Computed values

monoclinic As<sub>2</sub>BCs<sub>3</sub> (C2/c), electron carriers / r2SCAN + SOC / 300 K Seebeck coefficient when doped to 1e+18 carriers per cubic centimeter -521 μV K⁻¹ / 300 K Seebeck coefficient when doped to 1e+19 carriers per cubic centimeter -325 μV K⁻¹ / 300 K Seebeck coefficient when doped to 1e+20 carriers per cubic centimeter -152 μV K⁻¹ / 300 K Seebeck coefficient when doped to 1e+21 carriers per cubic centimeter -43 μV K⁻¹
tetragonal BCaNPd (P4/nmm), valence-band holes / HSE06 + SOC / 300 K Seebeck coefficient when doped to 1e+18 carriers per cubic centimeter -33 μV K⁻¹ / 300 K Seebeck coefficient when doped to 1e+19 carriers per cubic centimeter 4 μV K⁻¹ / 300 K Seebeck coefficient when doped to 1e+20 carriers per cubic centimeter 139 μV K⁻¹ / 300 K Seebeck coefficient when doped to 1e+21 carriers per cubic centimeter 39 μV K⁻¹
cotunnite-type F<sub>2</sub>Pb, electron carriers / HSE06 + SOC / 300 K Seebeck coefficient when doped to 1e+18 carriers per cubic centimeter -522 μV K⁻¹ / 300 K Seebeck coefficient when doped to 1e+19 carriers per cubic centimeter -328 μV K⁻¹ / 300 K Seebeck coefficient when doped to 1e+20 carriers per cubic centimeter -170 μV K⁻¹ / 300 K Seebeck coefficient when doped to 1e+21 carriers per cubic centimeter -85 μV K⁻¹
monoclinic InO<sub>5</sub>SrTa (C2/c), electron carriers / r2SCAN + SOC / 300 K Seebeck coefficient when doped to 1e+18 carriers per cubic centimeter -398 μV K⁻¹ / 300 K Seebeck coefficient when doped to 1e+19 carriers per cubic centimeter -209 μV K⁻¹ / 300 K Seebeck coefficient when doped to 1e+20 carriers per cubic centimeter -67 μV K⁻¹
orthorhombic La<sub>4</sub>N<sub>2</sub>S<sub>3</sub> (Pnnm), electron carriers / HSE06 + SOC / 300 K Seebeck coefficient when doped to 1e+18 carriers per cubic centimeter -498 μV K⁻¹ / 300 K Seebeck coefficient when doped to 1e+19 carriers per cubic centimeter -302 μV K⁻¹ / 300 K Seebeck coefficient when doped to 1e+20 carriers per cubic centimeter -128 μV K⁻¹ / 300 K Seebeck coefficient when doped to 1e+21 carriers per cubic centimeter -29 μV K⁻¹
monoclinic AsIn<sub>3</sub>Se<sub>2</sub>Te (Cm), valence-band holes / HSE06 + SOC / 300 K Seebeck coefficient when doped to 1e+18 carriers per cubic centimeter 500 μV K⁻¹ / 300 K Seebeck coefficient when doped to 1e+19 carriers per cubic centimeter 308 μV K⁻¹ / 300 K Seebeck coefficient when doped to 1e+20 carriers per cubic centimeter 147 μV K⁻¹ / 300 K Seebeck coefficient when doped to 1e+21 carriers per cubic centimeter 27 μV K⁻¹
Na2AgAs (Cmcm), holes / HSE06 + SOC / 300 K Seebeck coefficient when doped to 1e+18 carriers per cubic centimeter 483 μV K⁻¹ / 300 K Seebeck coefficient when doped to 1e+19 carriers per cubic centimeter 296 μV K⁻¹ / 300 K Seebeck coefficient when doped to 1e+20 carriers per cubic centimeter 162 μV K⁻¹ / 300 K Seebeck coefficient when doped to 1e+21 carriers per cubic centimeter 52 μV K⁻¹
pyrochlore-type In<sub>2</sub>O<sub>7</sub>Pd<sub>2</sub>, valence-band holes / r2SCAN + SOC / 300 K Seebeck coefficient when doped to 1e+18 carriers per cubic centimeter 672 μV K⁻¹ / 300 K Seebeck coefficient when doped to 1e+19 carriers per cubic centimeter 475 μV K⁻¹ / 300 K Seebeck coefficient when doped to 1e+20 carriers per cubic centimeter 288 μV K⁻¹ / 300 K Seebeck coefficient when doped to 1e+21 carriers per cubic centimeter 136 μV K⁻¹
tetragonal O<sub>8</sub>TiZr<sub>3</sub> (I-42m), valence-band holes / HSE06 + SOC / 300 K Seebeck coefficient when doped to 1e+18 carriers per cubic centimeter 677 μV K⁻¹ / 300 K Seebeck coefficient when doped to 1e+19 carriers per cubic centimeter 480 μV K⁻¹ / 300 K Seebeck coefficient when doped to 1e+20 carriers per cubic centimeter 292 μV K⁻¹ / 300 K Seebeck coefficient when doped to 1e+21 carriers per cubic centimeter 148 μV K⁻¹
tetragonal Mg<sub>2</sub>O<sub>4</sub>Ti (P4<sub>1</sub>22), electron carriers / r2SCAN + SOC (remark: The electrons are so heavy that they may hop rather than move in bands, which the calculation assumes) / 300 K Seebeck coefficient when doped to 1e+18 carriers per cubic centimeter -716 μV K⁻¹ / 300 K Seebeck coefficient when doped to 1e+19 carriers per cubic centimeter -518 μV K⁻¹ / 300 K Seebeck coefficient when doped to 1e+20 carriers per cubic centimeter -322 μV K⁻¹ / 300 K Seebeck coefficient when doped to 1e+21 carriers per cubic centimeter -144 μV K⁻¹
Sb4O5Cl2 (P21/c), electrons / HSE06 + SOC / 300 K Seebeck coefficient when doped to 1e+18 carriers per cubic centimeter -513 μV K⁻¹ / 300 K Seebeck coefficient when doped to 1e+19 carriers per cubic centimeter -319 μV K⁻¹ / 300 K Seebeck coefficient when doped to 1e+20 carriers per cubic centimeter -150 μV K⁻¹ / 300 K Seebeck coefficient when doped to 1e+21 carriers per cubic centimeter -50 μV K⁻¹
monoclinic CdHg<sub>2</sub>Te<sub>3</sub> (Cc), electron carriers / r2SCAN + SOC (remark: The undoped crystal's own electrons and holes change the coefficient by 10 μV/K or more up to 10¹⁸ per cm³ at 300 K, up to 10¹⁸ at 600 K and up to 10¹⁹ at 900 K, and the second set's often at heavier doping and lower temperature too. Those values hang on the gap, and on giving electrons and holes the same relaxation time. r2SCAN can close a real gap. HSE06 gives these bands a gap of 0.18 eV) / 300 K Seebeck coefficient when doped to 1e+18 carriers per cubic centimeter -81 μV K⁻¹ / 300 K Seebeck coefficient when doped to 1e+19 carriers per cubic centimeter -41 μV K⁻¹